{"compound": "KTl2MgF5", "space_group": "Immm", "method": "r2SCAN shifted to the HSE06 gap", "refractive index at long wavelengths": 1.76, "electronic permittivity": 3.10, "refractive index at 589 nm": 1.81, "birefringence at long wavelengths": 0.081, "birefringence at 589 nm": 0.104, "Abbe number": 23}
{"compound": "Cs2K3TlBr6", "space_group": "C2/m", "method": "r2SCAN+rVV10 shifted to the HSE06 gap", "refractive index at long wavelengths": 1.71, "electronic permittivity": 2.93, "refractive index at 589 nm": 1.75, "birefringence at long wavelengths": 0.013, "birefringence at 589 nm": 0.016, "Abbe number": 28}
{"compound": "CsYBe2Br8", "space_group": "R-3", "method": "r2SCAN+rVV10 shifted to the HSE06 gap", "refractive index at long wavelengths": 1.85, "electronic permittivity": 3.41, "refractive index at 589 nm": 1.88, "birefringence at long wavelengths": 0.006, "birefringence at 589 nm": 0.008, "Abbe number": 31}
{"compound": "Li4Al3Ge3O12Cl sodalite", "method": "r2SCAN shifted to the HSE06 gap", "refractive index at long wavelengths": 1.58, "electronic permittivity": 2.49, "refractive index at 589 nm": 1.59, "Abbe number": 56, "onset of direct absorption at 1 per μm [eV]": 5.97, "calculated onset above band gap [eV]": 0.03}